DFT results

Task: estimate the HSE result for interstitial O in β-Si3N4 in P63/m (remark: the host may rearrange around O_i(-2); shallow levels aren't counted).
Answer: lowest stable net charge -2 e

Task: estimate the HSE result for Zn on Ga's site next to a vacancy of Sb in zinc-blende GaSb in F-43m (remark: the host may rearrange around Zn_Ga–v_Sb(-2); shallow levels aren't counted).
Answer: lowest stable net charge -2 e

Task: estimate the HSE result for hafnium-site lanthanum (La<sub>Hf</sub>) in ferroelectric orthorhombic hafnia (remark: shallow levels aren't counted).
Answer: lowest stable net charge -1 e

Task: estimate the HSE result for yttrium-site calcium paired with yttrium-site silicon (Ca<sub>Y</sub>–Si<sub>Y</sub>) in cubic yttria (remark: shallow levels aren't counted).
Answer: lowest stable net charge -2 e

Task: estimate the HSE result for hafnium-site gallium paired with hafnium-site titanium (Ga<sub>Hf</sub>–Ti<sub>Hf</sub>) in ordered Hf<sub>0.5</sub>Zr<sub>0.5</sub>O<sub>2</sub> in Pc (ordered alloy) (remark: some electrons of Ga_Hf–Ti_Hf(-4) may be the host's own; the host may rearrange around Ga_Hf–Ti_Hf(-4); shallow levels aren't counted).
Answer: lowest stable net charge -4 e

Task: estimate the HSE result for gallium-site beryllium paired with an indium-site vacancy (Be<sub>Ga</sub>–V<sub>In</sub>) in CuAu-I ordered In<sub>0.5</sub>Ga<sub>0.5</sub>As in P-4m2 (ordered alloy) (remark: Be_Ga–v_In can rearrange into a lower defect; shallow levels aren't counted).
Answer: lowest stable net charge -2 e

Q: What does HSE give for N on P's site next to a vacancy of In in zinc-blende InP in F-43m (remark: N_P–v_In can rearrange into a lower defect; shallow levels aren't counted)?
A: The lowest stable net charge is -3 e.

Task: estimate the HSE result for oxygen-site fluorine paired with an oxygen-site vacancy (F<sub>O</sub>–V<sub>O</sub>) in alpha-quartz silicon dioxide in P3<sub>2</sub>21 (remark: shallow levels aren't counted).
Answer: lowest stable net charge -1 e

Task: estimate the HSE result for scandium-site zirconium paired with a scandium-site vacancy (Zr<sub>Sc</sub>–V<sub>Sc</sub>) in cubic scandia (remark: shallow levels aren't counted).
Answer: lowest stable net charge -2 e

Task: estimate the HSE result for gallium-site magnesium paired with a gallium-site vacancy (Mg<sub>Ga</sub>–V<sub>Ga</sub>) in gallium(III) arsenide (GaAs) (remark: Mg_Ga–v_Ga can rearrange into a lower defect; shallow levels aren't counted).
Answer: lowest stable net charge -4 e